Compound	Symmetry	Theory	Remark	Result	experimental value
trirutile Fe2LiF6	#102	r²SCAN+U	-	energy above hull 0.0 meV/atom; density 3.82 g/cm³	-
FrCuPuSe3	Cmcm	r²SCAN+rVV10	-	energy above hull 0.0 meV/atom; density 7.20 g/cm³; formation energy with spin-orbit coupling -1.362 eV/atom	-
H3O2	#15	r²SCAN+rVV10	-	energy above hull 103 meV/atom; cohesive energy 3.41 eV/atom; density 1.52 g/cm³	-
CsLi2TlCl6	Cm	r²SCAN+rVV10	-	energy above hull 55 meV/atom; cohesive energy 3.11 eV/atom; density 3.32 g/cm³; formation energy with spin-orbit coupling -1.681 eV/atom	-
Ta3PrO9	#11	DFT-r2SCAN	4f levels left out	energy above hull 0.0 meV/atom; density 8.13 g/cm³; formation energy with spin-orbit coupling -3.268 eV/atom	-
MnErCsCl6	#149	r²SCAN+U+rVV10	4f levels left out	energy above hull 37 meV/atom; density 3.18 g/cm³; net moment without 4f moments 5 μB per formula unit	-
BaFr2P2O6	#166	DFT-r2SCAN	-	energy above hull 9 meV/atom; density 5.72 g/cm³; formation energy with spin-orbit coupling -2.575 eV/atom	-
GdNp2O2Se3	I4/mmm	DFT-r2SCAN	-	energy above hull 15 meV/atom; cohesive energy 5.92 eV/atom; density 8.62 g/cm³; formation energy with spin-orbit coupling -2.644 eV/atom	-
Ca2MgMn2O8·2H2O	#2	r²SCAN+U	-	energy above hull 70 meV/atom; density 3.20 g/cm³	-
Pa2BrCl8	#12	r²SCAN+rVV10	-	energy above hull 93 meV/atom; cohesive energy 4.40 eV/atom; density 3.64 g/cm³; formation energy with spin-orbit coupling -2.072 eV/atom	-
Na2TlYCl6	R-3	r²SCAN+rVV10	-	energy above hull 54 meV/atom; cohesive energy 3.84 eV/atom; density 3.14 g/cm³; formation energy with spin-orbit coupling -2.134 eV/atom	-
MgN2H6Br2	#62	r²SCAN+rVV10	-	energy above hull 0.0 meV/atom; cohesive energy 3.42 eV/atom; density 2.64 g/cm³	-
CaYFe2O6	Pmn21	r²SCAN+U	-	energy above hull 5 meV/atom; density 5.05 g/cm³	-
Ca5SrBa6	#65	DFT-r2SCAN	-	energy above hull 22 meV/atom; cohesive energy 2.03 eV/atom; density 2.75 g/cm³	-
FeBiF6	#148	r²SCAN+U	-	energy above hull 54 meV/atom; density 5.17 g/cm³; formation energy with spin-orbit coupling -2.501 eV/atom	-
CeNCl	#129	DFT-r2SCAN	-	energy above hull 0.0 meV/atom; cohesive energy 5.51 eV/atom; density 5.78 g/cm³	-
MgYCsSe3	#63	r²SCAN+rVV10	-	energy above hull 12 meV/atom; cohesive energy 4.35 eV/atom; density 4.32 g/cm³	-
SnKRb2F8	#10	DFT-r2SCAN	-	energy above hull 59 meV/atom; cohesive energy 3.76 eV/atom; density 3.42 g/cm³; formation energy with spin-orbit coupling -2.701 eV/atom	-
YCr2S4	Imma	DFT-r2SCAN	-	energy above hull 54 meV/atom; cohesive energy 4.72 eV/atom; density 3.73 g/cm³	-
Ba2YGaS5	Cmc21	r²SCAN+rVV10	-	energy above hull 21 meV/atom; cohesive energy 5.09 eV/atom; density 4.21 g/cm³	-
N2H8Ge7O15	#15	DFT-r2SCAN	-	energy above hull 2 meV/atom; cohesive energy 4.44 eV/atom; density 3.70 g/cm³	-
CsSrVBr6	P312	r²SCAN+U+rVV10	-	energy above hull 91 meV/atom; density 3.48 g/cm³	-
CdBa2AsP	#36	r²SCAN+rVV10	-	energy above hull 0.0 meV/atom; cohesive energy 3.61 eV/atom; density 5.24 g/cm³	-
SnMn2Rb3Cl9	#164	r²SCAN+U+rVV10	-	energy above hull 29 meV/atom; density 3.19 g/cm³; formation energy with spin-orbit coupling -1.799 eV/atom	-
InO2H	#58	DFT-r2SCAN	-	energy above hull 17 meV/atom; cohesive energy 4.16 eV/atom; density 6.27 g/cm³	InO2H (Pmn21): density = 6.25 g/cm³ (X-ray density)
C13H8Br2ClNO	#2	r²SCAN+rVV10	-	energy above hull 295 meV/atom; cohesive energy 5.08 eV/atom; density 2.10 g/cm³	-
A-site-ordered perovskite Cr4Cu3LaO12	-	r²SCAN+U	-	energy above hull 19 meV/atom; density 6.18 g/cm³	-
BeLi2SiS4	#82	DFT-r2SCAN	-	energy above hull 0.0 meV/atom; cohesive energy 4.15 eV/atom; density 2.09 g/cm³	-
VNpSr2O6	#14	r²SCAN+U	-	energy above hull 66 meV/atom; density 6.82 g/cm³	-
Li3SbSe3	#161	DFT-r2SCAN	-	energy above hull 13 meV/atom; cohesive energy 3.13 eV/atom; density 3.91 g/cm³; formation energy with spin-orbit coupling -1.007 eV/atom	-
EuLi2GeO4	#121	DFT-r2SCAN	-	energy above hull 27 meV/atom; cohesive energy 4.98 eV/atom; density 5.39 g/cm³	-
NiLa2Sr	#12	DFT-r2SCAN	-	energy above hull 76 meV/atom; cohesive energy 3.66 eV/atom; density 4.66 g/cm³	-